DFT results

At the r2SCAN+rVV10 level, the Pd(111)/ML GaTe contact shows an unrelaxed separation energy per unit area of 1.45 J m-2, a monolayer–substrate separation of 2.35 Å, a work function Φ of the contact of 5.37 eV and a VL shift on addition of the two-dimensional layer of -0.899 eV.
According to LDA, ScNb2Mn3 (P4/mmm) (remark: doubtful: it includes the strain energy of another functional's geometry) has an E_form of 0.27 eV per atom.